formula, symmetry, system, functional, wavenumber of the lowest-lying optical phonon at the Brillouin zone centre (negative if imaginary) [cm^-1]
CrIn4, Im-3m, -, DFT (LDA), 39.92
wurtzite cadmium sulfide, P63mc, shear strain of +2.25% between the [0001] and [1-100] directions, Stillinger-Weber (force field), 96.28
SrCaHg2Sn2, P3m1, -, hybrid DFT (HSE06), 52.86
Ti6CO2, P-31m, -, hybrid DFT (HSE06), 167.2
PbSi4C5, Imm2, -, DFT-PBEsol, 119.1
Hf2B3C, Imm2, -, PET-OMAD-S (machine-learned potential), 153.2
K2AgSbO4, I-4, (001)-plane biaxial strain: +1%, DFT (r2SCAN), -27.14
Sn2GePb5, Cmm2, "+3% biaxial strain in the (001) plane, other dimensions held", PET-OMAD-S (machine-learned potential), 13.59